First-principles data

HSE06 predicts that CdBeSe2 (Pna21) has a theoretical bandgap energy of 2.82 eV.

r2SCAN gives ScMnB$_4$ (#191) a formation energy of -0.64 eV/atom.

r2SCAN gives Mg2(PO4)(OH) (Pnma) (at 300 K) a cubic-to-harmonic force ratio in percent at classical thermal displacements of 14.

r2SCAN gives Sr$_2$InHfO$_6$ (#14) an rms displacement u$_{rms}$ of Sr along [100] at T = 298 K of 0.092 angstrom, a r.m.s. amplitude of vibration of strontium parallel to the b axis at 298 K of 0.093 angstrom, a Sr c-axis RMS displacement at 298 K of 0.092 angstrom, an rms displacement u$_{rms}$ of In along [100] at T = 298 K of 0.067 angstrom, a r.m.s. amplitude of vibration of indium parallel to the b axis at 298 K of 0.065 angstrom and an In c-axis RMS displacement at 298 K of 0.064 angstrom.

r2SCAN predicts that Pt (under uniaxial strain of +3% in the [111] direction, other dimensions fixed) has a basal-plane resistivity due to electron-phonon scattering at room temperature of 12.12 μΩ cm, a c-axis ρ$_e$-ph at room temperature of 15.11 μΩ cm, a λ$_e$-ph of 0.855 and an electronic mean free path ℓ at room temperature of 4.205 nm. As measured, unstrained Pt (Fm-3m) has a resistivity of 10.6 μΩ cm (wire) and an electron–phonon coupling constant of 0.6 (empirical, from tunnelling, Tc and specific heat). As measured, unstrained Pt (fcc, Fm-3m) has a resistivity of 11 μΩ cm.

r²SCAN+rVV10 with HSE06 band edges predicts that Fm-3m SnF3(111) on P63/mmc WS2(0001) has a band offset VBM(SnF$_3$) − VBM(WS$_2$) of -1.91 eV and a band offset CBM(SnF$_3$) − CBM(WS$_2$) of 0.555 eV.

SCAN+rVV10 gives MgPt$_2$Ga (#139) a DOS within ~0.2 eV of E$_F$ of 0.183 states/eV per atom and a mean magnitude of the group velocity on the Fermi surface of 12.11 10⁵ m/s.

r2SCAN gives V2Pt6B (Fm-3m) an atomic volume of 14.5 Å³/atom.